Crystal, Symmetry, System, measured, Functional, Remark, Result
cubic rubidium tetrahydroborate, F-43m, -, "RbBH4 (cubic, Fm-3m): density = 1.92 g/cm³", r2SCAN, -, calculated density 2.00 g/cm3; energy above the lowest-energy combination of other phases -120 meV atom⁻¹; cohesive energy Ec 3.16 eV atom⁻¹
AlB2N2P, I-4m2, -, -, SevenNet-0 (machine-learned potential), doubtful: it relaxed to a cell whose proportions differ from the given one's by over 8%; without LO-TO splitting, top zone-centre optical mode 803 1/cm
YMoBO6, P21, -, -, r2SCAN+rVV10, -, calculated density 4.74 g/cm3; cohesive energy Ec 6.58 eV atom⁻¹
ordered Ga0.5Al0.5N, P4/mmm, -2% [001] uniaxial strain, -, PET-OMat-S (machine-learned potential), without LO-TO splitting, top zone-centre optical mode 677 1/cm
LuHfHO3, P21, -, -, r2SCAN, -, calculated density 9.36 g/cm3; energy above the lowest-energy combination of other phases 36 meV atom⁻¹
Mn2In2O7, Fd-3m, -, -, r2SCAN+U, -, calculated density 6.50 g/cm3; energy above the lowest-energy combination of other phases -26 meV atom⁻¹
ScMg3, Fm-3m, -, -, r2SCAN, -, total magnetic moment per atom 0.00 μ_B/atom
"CuAlO2 (dopant: Mg, doping density: 10^17.5/cm³, growth: 1100 °C at anion share 0.8 and Cu share 1)", -, -, -, r2SCAN, "in holes, at the solubility limit", base-10 logarithm of the doping limit per cm³ 20.67